First-principles data

HoTl(110) (Pm-3m)/CaF2(111) (Fm-3m) stack, coincidence cell 4; r²SCAN+rVV10; minimum interfacial distance: 2.16 Å; interfacial dipole energy: 1.35 eV
Cu2ZnSnTeSe3 in Cm; r²SCAN+rVV10; bulk modulus B: 64 GPa
ScMg3Zr2 in No. 12; DFT (r2SCAN); shortest Zr–Zr distance: 3.08 Å; NN Sc–Zr separation: 3.11 Å; shortest Mg–Mg distance: 3.12 Å
GaVO4 in Cmcm, +0.75% uniaxial strain along [100]; TASK; computed Eg^dir: 4.007 eV
HgCd2O3 in R-3m, interstitial H, in equilibrium with the phases into which the crystal would decompose; r²SCAN with HSE06 band edges; formation energy at the VBM for charge state 0: 0.74 eV
KGe2V3O9 in No. 194; r²SCAN+U; electron effective mass for density of states calculations: 14 m0; effective density of states at the conduction band edge at 300 K: 1.4e+21 cm⁻³; energy offset of the next same-spin conduction band: 0.00 eV; effective mass of holes: 25 m0; m*_DOS,h: 15 m0; effective density of states in the valence band at 300 K: 1.4e+21 cm⁻³
Ca3Ni4Sn4 in No. 217; DFT (r2SCAN); absolute local spin moment on Ni including SOC: 0.24 μ_B; total spin moment (SOC included): 1.20 μB per formula unit
RbCdB3O6 in No. 15; r²SCAN shifted to the HSE06 gap; 589 nm refractive index for polarization 39° off the c-axis: 1.55; refractive index for 589 nm light polarised parallel to the b-axis: 1.63; refractive index at 589 nm for light polarized at 23° to a: 1.64
Ag8Ni in No. 139, +3% (001) biaxial strain; MVS (remark: doubtful); near-Fermi-level density of states (DOS, window half-width ≈ 0.2 eV): 0.326 states/eV per atom
Al2VO5 in No. 63; r²SCAN+U; computed direct gap Eg^dir: 0.75 eV
SrCa2(TeO3)3 in No. 4; DFT (r2SCAN) (remark: signs depend on the cell's orientation); lattice-mediated part of the Pockels coefficient r32: -2.51 pm/V; lattice-mediated part of the Pockels coefficient r22: -1.16 pm/V; lattice-mediated part of the Pockels coefficient r43: -1.11 pm/V; lattice-mediated part of the Pockels coefficient r63: 0.99 pm/V; lattice-mediated part of the Pockels coefficient r52: 0.57 pm/V; lattice-mediated part of the Pockels coefficient r61: -0.73 pm/V
K2PoI6 in No. 87; DFT-PBEsol; density: 4.633 g/cc; ⟨dNN⟩: 3.145 Å; lattice constant a: 7.877 Å; unit-cell edge length c: 12.11 Å; K-site bond length averaged over the 8 nearest neighbours: 3.805 Å